crystal  space group  case  functional  γ [mJ/(mol K²)]
Ni7Zn  Fm-3m  -  PBEsol+DMFT  106.32
Pt3Zn2  -  thin film exposing the (0001) face, about 11 Å thick ({111} on the underlying cubic axes), with Ni for the outermost Pt  PBEsol+DMFT  15.255
Co2LiSi  Fm-3m  -  PBEsol+DMFT  4.768
CaFeSb2  P4/nmm  -  PBEsol+DMFT  12.512
AlCo2Hf  P4/mmm  -  PBEsol+DMFT  12.828
Ag2CoSc3  P4/mmm  +0.75% biaxial strain in the (001) plane  PBEsol+DMFT  14.712
LaRuAl3  Pm-3m  -  PBEsol+DMFT  2.640
C2OTi6  P42/mnm  (001) surface plane, 4.6 Å film  PBEsol+DMFT  31.905
Cr3P3TaTi2  Amm2  -  PBEsol+DMFT  3.690
AlOTi2  P63/mmc  -  PBEsol+DMFT  7.104
Ca4Co3Ir3Pb2  R-3m  1 + 1 superlattice  PBEsol+DMFT  87.79
GaGdRh  Cmcm  -  PBEsol+DMFT  5.184